Calculated properties

Task: estimate the PBE+U result for cubic V$_{2}$Ir$_{2}$O$_{7}$ (Fd$\bar{3}$m, #227).
Answer: volume of the conventional unit cell (88 atoms) 938.1 Å³ and volume per atom 10.66 Å³

Task: estimate the SevenNet-0 (machine-learned potential) result for rhombohedral bismuth nickelate (R$\bar{3}$c, #167).
Answer: volume of the conventional unit cell (hexagonal axes) 341.9 Å³ and number of atoms in the cell 30

Task: estimate the r²SCAN result for monoclinic ordered W$_{0.75}$Mo$_{0.25}$O$_{3}$ (Cm, #8).
Answer: volume of the conventional unit cell 449.5 Å³ and number of atoms in the cell 32

Q: What does HSE06+D3 give for rhombohedral Bi$_{2}$SnS$_{4}$ (R$\bar{3}$m, #166)?
A: The volume of the conventional unit cell (hexagonal axes, Z = 3) is 513.2 Å³.